Simulation summary

Calculations on electrons in LiTbGe [P-62m] with r2SCAN with spin–orbit coupling (remark: The undoped crystal's own electrons and holes change the coefficient by 10 μV/K or more up to 10¹⁹ per cm³ at 300 K, up to 10²⁰ at 600 K and up to 10²⁰ at 900 K, and the second set's often at heavier doping and lower temperature too. Those values hang on the overlap, and on giving electrons and holes the same relaxation time. r2SCAN can close a real gap. In the DFT code and without spin-orbit coupling, HSE06 gives these bands no gap) yield a (PF/τ)_max (300 K) of 5.0 ×10¹⁰ W/(m K² s), a (PF/τ)_max (600 K) of 11 ×10¹⁰ W/(m K² s) and a (PF/τ)_max (900 K) of 13 ×10¹⁰ W/(m K² s).
Calculations on a Bi₆IrO₁₂(112̄0) slab [R3̄] (outermost layer Bi, subsurface O and BiO, from the bulk band edges) with HSE06 hybrid DFT yield a VBM depth below vacuum of 5.17 eV.